SnTaSe2 (P-6m2) was studied in DFT (LDA), where its conventional cell volume equals 89.09 Å³ and its number of atoms in the cell equals 4.

Within DFT-HSE06, Tb4O6Cl2 (R-3m) is found to have a conventional cell volume (hexagonal axes) of 634.0 Å³ and a number of atoms in the cell of 36.

In2RbTe4 (Cmce) was studied in r2SCAN+rVV10, where its conventional cell volume equals 2082 Å³, its number of formula units Z equals 8 and its volume per atom equals 37.18 Å³.

ordered Mg0.75Zn0.25O (Cmmm) was studied in SevenNet-l3i5+D3(BJ) (machine-learned potential), where its conventional cell volume equals 151.9 Å³ and its number of atoms in the cell equals 16.

Within MACE-MPA-0 (machine-learned potential), Pt2CdZn (P4/mmm) is found to have a conventional cell volume (4 atoms) of 64.18 Å³.

SrPtWO6 (P312) was studied in DFT-PBEsol, where its conventional cell volume equals 125.9 Å³, its number of atoms in the cell equals 9 and its volume per atom equals 13.99 Å³.

Within DFT-PBEsol, ScGaIn2Sb4 (P3m1) is found to have a conventional cell volume (8 atoms) of 266.2 Å³.

Within BLYP, Cd3MgSe3Te (Amm2) is found to have a conventional cell volume (16 atoms) of 518.9 Å³ and a volume per atom of 32.43 Å³.

pyrite-type SiP2 (Pa-3) was studied in HSEsol, where its conventional cell volume (12 atoms) equals 181.7 Å³.

AlCo2O4 (Imma) was studied in DFT-r2SCAN, where its conventional cell volume (28 atoms) equals 262.6 Å³ and its volume per atom equals 9.380 Å³.

Within r2SCAN+rVV10, Mo3VS8 (Cmcm) is found to have a conventional cell volume of 851.4 Å³ and a number of formula units Z of 4.

AgGdOS (P4/nmm) was studied in DFT-r2SCAN, where its conventional cell volume (8 atoms) equals 139.5 Å³.

Within PET-MAD-S 1.6 (machine-learned potential), Al2RhRu (P2/m) is found to have a conventional cell volume of 159.1 Å³, a number of formula units Z of 3 and a volume per atom of 13.26 Å³.

Na3As-type Li3P was studied in MACE-MPA-0+D3(BJ) (machine-learned potential), where its conventional cell volume (8 atoms) equals 108.8 Å³.

BN (P-6m2) was studied in PBE+D2, where its conventional cell volume equals 33.25 Å³ and its number of atoms in the cell equals 4.

Within DFT (LDA), InCuAg4 (F-43m) is found to have a conventional cell volume of 419.5 Å³ and a number of atoms in the cell of 24.

Within DFT-r2SCAN, SnInGd2 (I4/mmm) is found to have a conventional cell volume (Z = 2) of 214.2 Å³.

Within DFT-r2SCAN, Sn4Ir2La3 (C2/m) is found to have a conventional cell volume (18 atoms) of 472.0 Å³.

Within PET-OMAD-S (machine-learned potential), AuAg5Pd8 (C2/m) is found to have a conventional cell volume (Z = 2) of 431.2 Å³.

SrAg2SiS4 (I-42m) was studied in DFT-r2SCAN, where its conventional cell volume (Z = 2) equals 351.2 Å³.

Within r2SCAN+rVV10, Yb3Mg (Pm-3m) is found to have a conventional cell volume of 123.7 Å³, a number of atoms in the cell of 4 and a volume per atom of 30.92 Å³.

Within DFT-HSE06, La2Si2Te (R-3m) is found to have a conventional cell volume (hexagonal axes, Z = 3) of 393.4 Å³.

Within DFT-r2SCAN, Sr2AlBiO6 (Fm-3m) is found to have a conventional cell volume (Z = 4) of 505.6 Å³.

Within r2SCAN+rVV10, MnBiCsCl6 (P312) is found to have a conventional cell volume of 306.4 Å³ and a number of atoms in the cell of 9.